Computed values

Compound	Space group	Functional	Total spin moment M_spin with spin–orbit coupling (SOC) [μB per formula unit]
Ir₃Ca₂O₈	R3̄m, rhombohedral	r2SCAN meta-GGA	0.67
CuPtZrHf	Amm2, orthorhombic	r2SCAN meta-GGA	0.27
AuCu₂Pd₉	P4/mmm, tetragonal	r2SCAN meta-GGA	0.14
AuLa₄	I4/mmm, tetragonal	r2SCAN meta-GGA	1.12
Ba4SnP	P4/mmm	r2SCAN meta-GGA	0.96
K2ThF7	C2/c	r2SCAN meta-GGA	1.00
Sn₃AgTi₅	P6₃/mcm, hexagonal	r2SCAN meta-GGA	2.22